Simulation summary

With r2SCAN-L, we obtain for the francium platinum chloride FrPtCl6 (space group R-3m, #166) a formation energy from the elements of -0.9 eV per atom.
Calculations on La2TeI2 (space group R-3m, #166) with r2SCAN+rVV10 yield an optical dielectric constant (real part, 633 nm) of -0.20 and an imaginary dielectric function ε2(633 nm) of 3.8.
Calculations on NaGaOS (space group Pmc21, #26) with HSE06 hybrid DFT yield a calculated direct band gap of 4.16 eV and a calculated energy gap including spin-orbit interaction of 4.07 eV.
With r2SCAN meta-GGA, we obtain for the titanium silicide Ti5Si (space group R32, #155) an ωp of 2.60 eV, a vF,rms of 2.42 ×10⁵ m/s, a ρλ of 18.6 ×10⁻¹⁶ Ω m², a minimum unscreened plasma frequency of 2.19 eV, a plasma frequency along the direction where it is highest of 2.78 eV and an electrical resistivity times electron mean free path (ρ·λ) for transport along the best axis of 16.7 ×10⁻¹⁶ Ω m².
With r2SCAN meta-GGA, we obtain for La2Pd7Al12 intermetallic (space group P-6, #174) a ħω_p (intraband, unscreened) of 3.26 eV, a smallest principal Drude plasma energy ħω_p of 1.94 eV, an energy of the lowest plasmon mode of 15.01 eV, a −ε′/ε″ (633 nm) of 0.01, a solar absorptance of an opaque sample of 42 % and a T_vis of a 10 nm film of 25 %.
With r2SCAN meta-GGA, we obtain for Zr5Ru4Ag intermetallic (space group P4/mmm, #123) an electron occupation of the 4d subshell per zirconium atom of 2.9, an occupied Zr 4d band center relative to the Fermi level of -2.70 eV, an electron occupation of the 4d subshell per ruthenium atom of 7.4, an occupied Ru 4d band center relative to the Fermi level of -2.77 eV, an electron occupation of the 4d subshell per silver atom of 9.7 and an occupied Ag 4d band center relative to the Fermi level of -5.43 eV.
Calculations on VW3 intermetallic (space group Pm-3n, #223) with r2SCAN meta-GGA yield a mass per unit volume of 16.20 g cm⁻³, a decomposition energy (negative if stable) of 154 meV per atom, a cohesive energy of the solid of 7.08 eV per atom and a Fermi-level density of states of 0.87 per eV per atom.
Calculations on the radium strontium titanium oxide RaSrTi2O6 (space group P4/mmm, #123) with r2SCAN meta-GGA yield a r2SCAN high-frequency relative permittivity of 5.92.